Computed values

Ca3HgO4 (Pmmn, orthorhombic) | r²SCAN+rVV10 | volume per atom: 16.2 Å³ per atom
Ag6SeSF2 (P1), electrons | HSE06 + SOC | thermopower S with 1e+18 carriers/cm³ at 600 K: -478 μV/K | thermopower S with 1e+19 carriers/cm³ at 600 K: -283 μV/K | thermopower S with 1e+20 carriers/cm³ at 600 K: -122 μV/K
Cu2HgSiSeTe3 (Cm), +1% biaxial strain in the (100) plane | r2SCAN | volume per atom: 27.0 Å³ per atom
Co8Ir (I4/mmm, tetragonal) | r2SCAN | (ρλ)_max (worst transport axis): 7.61 ×10⁻¹⁶ Ω m² | degree of spin polarization of the current: 32 %
K3SbSe4 (potassium tetraselenoantimonate) (R3c, rhombohedral), T = 300 K | r²SCAN+rVV10 | third-order anharmonic force in classically sampled thermal configurations as a percent of the harmonic force: 23 | four-phonon share of heat-carrying phonon scattering in per cent: 32 | coherences' conductivity κC as a percentage of total lattice thermal conductivity: 48
body-centered cubic sodium, (110)-oriented surface, Na termination above Na | r2SCAN | WF: 2.85 eV; vs expt.: Na (bcc, Im-3m): work function 2.75 eV
BiGaWO6 (P31c) | r2SCAN | formation energy: -1.97 eV atom⁻¹
hexagonal germanium dioxide, vacant O site neighboring substitutional P on the Ge site (VO–PGe) | PBE0 | E_bind (positive means attraction) for (P_Ge-Va_O)^{+} formed from P_Ge^{+} + Va_O^{0}: -1.04 eV
LaSrMgIn (F-43m, cubic) | LDA | density of electronic states g(E) within roughly 0.2 eV on either side of the Fermi level: 0.704 states/eV per atom | average Fermi velocity: 3.026 10⁵ m/s
W3Ru4Ti (I4/mmm), on the lattice of Nb3Ru4Ti | r2SCAN | mean nearest-neighbour (NN) spacing: 2.670 angstrom | mean distance between the W site and its first-shell neighbors: 2.884 angstrom
Ba2Au3ZnGe4 (P-4m2, tetragonal) | r2SCAN | hyperbolic bandwidth: 0.00 eV | absorptive part ε2 of the interband dielectric function averaged from 800 to 2500 nm: 26
CsRbRe2O8 (R-3m, rhombohedral) | r2SCAN | average Bader charge of Cs: 0.94 e | average Bader charge of Rb: 0.91 e | average Bader charge of Re: 2.89 e | average Bader charge of O: -0.95 e